Compound	Space group	Functional	Remark	Result
Na2PbTeSe	Cmcm	r2SCAN+rVV10	-	conventional cell volume 641.8 Å³; number of atoms in the cell 20
MnFe2Rh3	P4/mmm	r2SCAN	-	cell volume V 82.38 Å³; number of formula units Z 1
rhombohedral LaGaO3	-	PET-OMat-S (machine-learned potential)	-	conventional cell volume (hexagonal axes, 30 atoms) 365.8 Å³
Hf2Zr2FeNiAs2	Pm	r2SCAN+rVV10	-	cell volume V 137.9 Å³; number of formula units Z 1; volume per atom 17.24 Å³
K3AgBr4	Pm-3m	r2SCAN+rVV10	-	unit cell volume 252.4 Å³; number of atoms in the cell 8
Li4ZnAl3	P-4m2	r2SCAN	-	unit cell volume 122.1 Å³; number of atoms in the cell 8; volume per atom 15.26 Å³
TaV3Nb2Ru2	Fmmm	r2SCAN	-	conventional cell volume (Z = 4) 479.1 Å³
BaSrZr2O6	Imm2	PBEsol	-	unit-cell volume 283.5 Å³; number of formula units Z 2; volume per atom 14.18 Å³
Pt2CuGa	I4/mmm	r2SCAN+SOC	-	cell volume (Z = 2) 111.3 Å³
Sc4YInN6	Pm	PBEsol	-	volume of the unit cell 143.0 Å³; number of formula units Z 1
RbNbCl6	C2/c	r2SCAN+rVV10	-	cell volume V 851.5 Å³; number of formula units Z 4
K2CuF4	Fmmm	LDA	not the ground state	unit cell volume 391.9 Å³; number of atoms in the cell 28; volume per atom 14.00 Å³
KGa2	Imma	r2SCAN	-	conventional cell volume (12 atoms) 292.0 Å³
NaCaAlAs2	Pmmm	PBE	-	unit-cell volume 146.3 Å³; number of atoms in the cell 5
Sc5NiN6	P-3m1	PBE	-	unit cell volume (Z = 1) 131.2 Å³
In2GaAlO6	P-6m2	PBEsol	-	unit cell volume (10 atoms) 112.1 Å³